Calculated properties

At the r2SCAN meta-GGA level, TiAg2 [P4/nmm] shows a magnetic moment per formula unit of 0.00 μB.
According to r2SCAN meta-GGA, Sc3Al [P63/mmc] has a magnetic moment per formula unit of 1.6 μB.
According to r2SCAN+rVV10, Ba3CrO9Ta2 [P-3m1] (remark: another spin order may be lower) has a magnetic moment per formula unit of 2.00 μB.
At the r2SCAN meta-GGA level, NiRhTaTe2 [Pnma] shows a magnetic moment per formula unit of 0.00 μB.
At the r2SCAN meta-GGA level, MgPrPt [P-62m] (remark: 4f moments left out) shows a magnetic moment per formula unit of 0.00 μB.
At the SOGGA level, CoIrSnV [F-43m] (remark: another spin order may be lower) shows a magnetic moment per formula unit of 2.96 μB.
At the r2SCAN+rVV10 level, C26H30Cu2N4O10 [P-1] shows a magnetic moment per formula unit of 0.00 μB.
At the r2SCAN+U level, FeMnO5V [Cmc2_1] shows a magnetic moment per formula unit of 0.00 μB.
According to AM05, Cr2S3 [R-3c] has a magnetic moment per formula unit of 6.0 μB.
At the r2SCAN meta-GGA level, Cu2InLuO4 [R-3m] shows a magnetic moment per formula unit of 0.00 μB.
According to DFT (PBEsol), Al6ScTi [P4/mmm] has a magnetic moment per formula unit of 0.00 μB.
According to HSE06+D3, AsAu3N20O56 [P-1] has a magnetic moment per formula unit of 0.00 μB.
According to r2SCAN+rVV10, CaP2Si [I-42d] has a magnetic moment per formula unit of 0.00 μB.
According to r2SCAN meta-GGA, MoO2Y2 [I4/mmm] (remark: another spin order may be lower) has a magnetic moment per formula unit of 3.99 μB.
According to r2SCAN meta-GGA, AuBiPd2 [Fm-3m] has a magnetic moment per formula unit of 0.00 μB.
According to r2SCAN meta-GGA, CTi2Tl MAX phase has a magnetic moment per formula unit of 0.00 μB.
According to r2SCAN meta-GGA, Cd2Li2O3 [R-3m] has a magnetic moment per formula unit of 0.00 μB.
According to DFT-LDA, nickel bismuthide (NiBi) [Cmcm] has a magnetic moment per formula unit of 0.00 μB.
According to r2SCAN meta-GGA, Ru2SiSr [Pmma] (remark: the magnetic order is undecided) has a magnetic moment per formula unit of 2.01 μB.
At the r2SCAN+U+rVV10 level, AgCl6Cs2Ni [I4/mmm] shows a magnetic moment per formula unit of 1.0 μB.
According to PBE+U, V4Mn2O9F3 [Amm2] (remark: another spin order may be lower) has a magnetic moment per formula unit of 13.00 μB.
According to r2SCAN+SOC, FeLuNO [P4/mmm] (remark: another spin order may be lower) has a magnetic moment per formula unit of 4.00 μB.
At the OFR2 level, Cu4Ni3Ru [Cmm2] (remark: another spin order may be lower) shows a magnetic moment per formula unit of 1.28 μB.
According to HSE06 hybrid DFT, Bi2FeGaO6 [R3] (remark: other calculations of this phase find no net moment) has a magnetic moment per formula unit of 5.0 μB.
At the HSE06 hybrid DFT level, LiInSnO4 [Imma] shows a magnetic moment per formula unit of 0.00 μB.
According to DFT (PBE), Y3Sc3RuTe2 [P-62m] has a magnetic moment per formula unit of 0.00 μB.
At the DSH level, TlAgMnSnI6 [R3] (remark: another spin order may be lower) shows a magnetic moment per formula unit of 5.0 μB.
At the r2SCAN meta-GGA level, Be11C4N2 [C2/m] shows a magnetic moment per formula unit of 0.00 μB.
According to DFT-LDA, AlNi5P [P4/mmm] has a magnetic moment per formula unit of 0.00 μB.
According to r2SCAN meta-GGA, HfPTi2 [P4_2/n] has a magnetic moment per formula unit of 0.00 μB.
According to DFT (PBEsol), MnNNb [I4_1md] has a magnetic moment per formula unit of 0.00 μB.
According to r2SCAN meta-GGA, In14Ru5Y16 [P2/m] has a magnetic moment per formula unit of 0.12 μB.